formula & method & remark & result \\
\hline
cubic CaSe (100)/orthorhombic La$_4$O$_4$Se$_3$ (010), fit 2 & r2SCAN+rVV10 with HSE06 band edges & - & valence offset (film less substrate) 0.0881 eV; conduction offset (film less substrate) 0.706 eV \\
hexagonal GaN (10$\bar{1}$0)/orthorhombic perovskite YScO$_3$ (110) & r2SCAN+rVV10 with HSE06 band edges & - & valence offset (film less substrate) 1.63 eV; conduction offset (film less substrate) -1.47 eV \\
rhombohedral KLaO$_2$ (0001)/tetragonal MgF$_2$ (100), fit 3 & r2SCAN+rVV10 with HSE06 band edges & - & valence offset (film less substrate) 8.39 eV; conduction offset (film less substrate) 3.89 eV \\
trigonal HfS$_2$ (0001)/rhombohedral Ca$_2$AsI (10$\bar{1}$4) & r2SCAN+rVV10 with HSE06 band edges & - & valence offset (film less substrate) -1.59 eV; conduction offset (film less substrate) -1.85 eV \\
P-4m2 AlGaAs2(112) [zincblende (110)] on P-4m2 InGaAs2(100) [zincblende (110)], fit 4 & r2SCAN+rVV10 with dielectric-dependent hybrid r2SCAN band edges & not checked against measurements & valence offset (film less substrate) -0.50 eV; conduction offset (film less substrate) 0.77 eV \\
chalcopyrite AgAlTe$_2$ (110)/tetragonal InGaSb$_2$ (112) [zincblende (110)], fit 2 & r2SCAN+rVV10 with HSE06 band edges & not checked against measurements & valence offset (film less substrate) -0.90 eV; conduction offset (film less substrate) 0.95 eV \\
orthorhombic CsS (010)/triclinic Ca$_2$V$_2$O$_7$ (001) & r2SCAN+rVV10 with HSE06 band edges & - & valence offset (film less substrate) 3.11 eV; conduction offset (film less substrate) 1.31 eV \\
P4/nmm NaMgAs(001) on P-3m1 HfS2(0001) & r2SCAN+rVV10 with HSE06 band edges & - & valence offset (film less substrate) 1.44 eV; conduction offset (film less substrate) 1.35 eV \\
cubic BaSe (100)/zircon-type HfSiO$_4$ (110) & r2SCAN+rVV10 with HSE06 band edges & - & valence offset (film less substrate) 4.36 eV; conduction offset (film less substrate) -0.26 eV \\
trigonal Cs$_2$PtC$_2$ (11$\bar{2}$0)/β-TeO$_3$ (01$\bar{1}$2) & r2SCAN+rVV10 with HSE06 band edges & - & valence offset (film less substrate) 3.32 eV; conduction offset (film less substrate) 1.69 eV \\
I-42d ZnSnP2(110) on P-4m2 AlInP2(100) [zincblende (110)] & r2SCAN+rVV10 with HSE06 band edges & - & valence offset (film less substrate) 0.312 eV; conduction offset (film less substrate) -0.158 eV \\
proustite Ag$_3$AsS$_3$ (11$\bar{2}$0)/rhombohedral TlErS$_2$ (0001) & r2SCAN+rVV10 with HSE06 band edges & 4f levels left out & valence offset (film less substrate) -0.581 eV; conduction offset (film less substrate) -0.617 eV \\
β-BeO$_2$H$_2$ (101)/rhombohedral FeBO$_3$ (0001) & r2SCAN+rVV10 with HSE06 band edges & - & valence offset (film less substrate) 0.47 eV; conduction offset (film less substrate) 4.34 eV \\
α-B$_6$O (10$\bar{1}$1)/orthorhombic RuGa$_2$ (111) & r2SCAN+rVV10 with HSE06 band edges & - & valence offset (film less substrate) -1.60 eV; conduction offset (film less substrate) 0.615 eV \\
cubic AlAs (110)/cubic AlP (110) & r2SCAN+rVV10 with dielectric-dependent hybrid r2SCAN band edges & - & valence offset (film less substrate) 0.70 eV \\
Fm-3m SrCl2(111) on P63mc CdSe(0001)A, fit 2 & r2SCAN+rVV10 with HSE06 band edges & - & valence offset (film less substrate) -2.46 eV; conduction offset (film less substrate) 2.73 eV \\
P63mc CdSe(10-10) on P4/ncc Sr3SiO5(101) & r2SCAN+rVV10 with HSE06 band edges & - & valence offset (film less substrate) 1.32 eV; conduction offset (film less substrate) -2.84 eV \\
cubic InP (100)/cubic CdSe (100), fit 4 & r2SCAN+rVV10 with dielectric-dependent hybrid r2SCAN band edges & - & valence offset (film less substrate) 0.25 eV \\
cubic BaSe (100)/M-NdNbO$_4$ (110) & r2SCAN+rVV10 with HSE06 band edges & 4f levels left out & valence offset (film less substrate) 1.90 eV; conduction offset (film less substrate) -0.621 eV \\
cubic CaSe (100)/hexagonal perovskite Ba$_5$Ta$_4$O$_{15}$ (0001) & r2SCAN+rVV10 with HSE06 band edges & - & valence offset (film less substrate) 2.50 eV; conduction offset (film less substrate) 1.00 eV \\
chalcopyrite AgAlTe$_2$ (110)/cubic CdSe (110) & r2SCAN+rVV10 with HSE06 band edges & - & valence offset (film less substrate) 0.696 eV; conduction offset (film less substrate) 1.27 eV \\
monoclinic HfO$_2$ (11$\bar{1}$)/tetragonal Na$_2$HgO$_2$ (001) & r2SCAN+rVV10 with HSE06 band edges & - & valence offset (film less substrate) -1.23 eV; conduction offset (film less substrate) 1.64 eV \\
monoclinic MgV$_2$O$_6$ (001)/trigonal SrMg$_2$Sb$_2$ (0001) & r2SCAN+rVV10 with HSE06 band edges & - & valence offset (film less substrate) -3.47 eV; conduction offset (film less substrate) -0.78 eV \\
cubic BaS (100)/SiC (110) (F$\bar{4}$3m) & r2SCAN+rVV10 with HSE06 band edges & - & valence offset (film less substrate) -0.925 eV; conduction offset (film less substrate) -0.0838 eV \\
hexagonal WS$_2$ (0001)/α-B$_6$O (0001) & r2SCAN+rVV10 with HSE06 band edges & - & valence offset (film less substrate) 2.07 eV; conduction offset (film less substrate) 0.77 eV \\
cubic AlAs (110)/tetragonal ZnSiAs$_2$ (110), fit 2 & r2SCAN+rVV10 with dielectric-dependent hybrid r2SCAN band edges & not checked against measurements & valence offset (film less substrate) -0.48 eV; conduction offset (film less substrate) -0.01 eV \\
cubic LiBr (110)/monoclinic As$_2$S$_3$ (010) & r2SCAN+rVV10 with HSE06 band edges & - & valence offset (film less substrate) -0.86 eV; conduction offset (film less substrate) 2.57 eV \\
hexagonal WSe$_2$ (0001)/ε-GaSe (0001) & r2SCAN+rVV10 with HSE06 band edges & - & valence offset (film less substrate) 0.39 eV; conduction offset (film less substrate) 0.03 eV \\
tetragonal Ba$_3$SiO$_5$ (112)/post-perovskite CaPtO$_3$ (110) & r2SCAN+rVV10 with HSE06 band edges & - & valence offset (film less substrate) 0.37 eV; conduction offset (film less substrate) 2.20 eV \\
rhombohedral InF$_3$ (0001)/hexagonal K$_3$Sb (0001) & r2SCAN+rVV10 with HSE06 band edges & - & valence offset (film less substrate) -5.96 eV; conduction offset (film less substrate) -0.392 eV \\
SiC (110) (F$\bar{4}$3m)/monoclinic ZnSiO$_3$ (110) & r2SCAN+rVV10 with HSE06 band edges & - & valence offset (film less substrate) 1.98 eV; conduction offset (film less substrate) -1.34 eV \\
hexagonal CdS (10$\bar{1}$0)/InSe (0001) (P$\bar{6}$m2) & r2SCAN+rVV10 with HSE06 band edges & - & valence offset (film less substrate) -0.44 eV; conduction offset (film less substrate) 0.65 eV \\